When free carriers (electrons) in alpha-HfNBr is calculated with r2SCAN+SOC, the S at carrier concentration 1e+18 cm⁻³ and T = 900 K is -591 uV/K, the S at carrier concentration 1e+19 cm⁻³ and T = 900 K is -393 uV/K, the S at carrier concentration 1e+20 cm⁻³ and T = 900 K is -196 uV/K and the S at carrier concentration 1e+21 cm⁻³ and T = 900 K is -40 uV/K. When valence-band holes in BaZn(BO3)F (P-6, No. 174) is calculated with r2SCAN+SOC, the S at carrier concentration 1e+18 cm⁻³ and T = 900 K is 854 uV/K, the S at carrier concentration 1e+19 cm⁻³ and T = 900 K is 656 uV/K, the S at carrier concentration 1e+20 cm⁻³ and T = 900 K is 457 uV/K and the S at carrier concentration 1e+21 cm⁻³ and T = 900 K is 261 uV/K. When free carriers (electrons) in Sr4Ta2O9 (P6_3/m, No. 176) is calculated with r2SCAN+SOC, the S at carrier concentration 1e+18 cm⁻³ and T = 900 K is -696 uV/K, the S at carrier concentration 1e+19 cm⁻³ and T = 900 K is -498 uV/K, the S at carrier concentration 1e+20 cm⁻³ and T = 900 K is -303 uV/K and the S at carrier concentration 1e+21 cm⁻³ and T = 900 K is -126 uV/K. When valence-band holes in GeIrTe (P2_1/c, No. 14) is calculated with HSE06+SOC, the S at carrier concentration 1e+18 cm⁻³ and T = 900 K is 696 uV/K, the S at carrier concentration 1e+19 cm⁻³ and T = 900 K is 501 uV/K, the S at carrier concentration 1e+20 cm⁻³ and T = 900 K is 308 uV/K and the S at carrier concentration 1e+21 cm⁻³ and T = 900 K is 139 uV/K.